DFT results

r2SCAN + spin-orbit coupling run on RbKAs3 [Fmmm] finished: magnitude of the valence-band spin splitting = 0.00 meV, k-linear spin-splitting coefficient of the valence band = 0.00 eV Å, magnitude of the conduction-band spin splitting = 0.00 meV, CB spin-splitting coefficient α = 0.00 eV Å
r2SCAN + spin-orbit coupling run on Tl2SbF5 [Cmcm] finished: magnitude of the valence-band spin splitting = 0.00 meV, k-linear spin-splitting coefficient of the valence band = 0.00 eV Å, magnitude of the conduction-band spin splitting = 0.00 meV, CB spin-splitting coefficient α = 0.00 eV Å
r2SCAN + spin-orbit coupling run on Cd(PF6)Cl [P1] finished: magnitude of the valence-band spin splitting = 2 meV, magnitude of the conduction-band spin splitting = 0.00 meV
r2SCAN + spin-orbit coupling run on KGaAl2Br8 (potassium gallium aluminum bromide) [R-3] finished: magnitude of the valence-band spin splitting = 0.00 meV, k-linear spin-splitting coefficient of the valence band = 0.00 eV Å, magnitude of the conduction-band spin splitting = 0.00 meV, CB spin-splitting coefficient α = 0.00 eV Å